Calculated properties

Within r²SCAN, rhombohedral Mg2HfSnO6 [#146] is found to have a largest electro-optic tensor element rij of 3.14 pm/V, a largest EO figure of merit n³r of 22.4 pm/V and a largest electro-optic n³r normalised to the permittivity along the field of 1.52 pm/V.
Within r²SCAN and r²SCAN+rVV10, monoclinic TeSe2 [#4] is found to have a largest electro-optic tensor element rij of 29.7 pm/V, a largest EO figure of merit n³r of 1252 pm/V and a largest electro-optic n³r normalised to the permittivity along the field of 58.2 pm/V.
tetragonal ordered BeSn0.5Si0.5As2 [#82] was studied in r²SCAN, where its largest electro-optic tensor element rij equals 1.25 pm/V, its largest EO figure of merit n³r equals 43.8 pm/V and its largest electro-optic n³r normalised to the permittivity along the field equals 3.65 pm/V.
rhombohedral ZnInGaO4 [#160] was studied in r²SCAN, where its largest electro-optic tensor element rij equals 0.64 pm/V, its largest EO figure of merit n³r equals 5.24 pm/V and its largest electro-optic n³r normalised to the permittivity along the field equals 0.46 pm/V.
Within r²SCAN, monoclinic CuGa5S8 [#5] is found to have a largest electro-optic tensor element rij of 2.81 pm/V, a largest EO figure of merit n³r of 43.1 pm/V and a largest electro-optic n³r normalised to the permittivity along the field of 4.63 pm/V.
monoclinic AuPS2 [#6] was studied in r²SCAN and r²SCAN+rVV10, where its largest electro-optic tensor element rij equals 4.90 pm/V, its largest EO figure of merit n³r equals 88.2 pm/V and its largest electro-optic n³r normalised to the permittivity along the field equals 8.70 pm/V.
Within r²SCAN, tetragonal CuAlGeS4 [#82] is found to have a largest electro-optic tensor element rij of 3.98 pm/V, a largest EO figure of merit n³r of 60.7 pm/V and a largest electro-optic n³r normalised to the permittivity along the field of 7.56 pm/V.
monoclinic LaWBO6 [#4] was studied in r²SCAN, where its largest electro-optic tensor element rij equals 3.83 pm/V, its largest EO figure of merit n³r equals 28.6 pm/V and its largest electro-optic n³r normalised to the permittivity along the field equals 1.95 pm/V.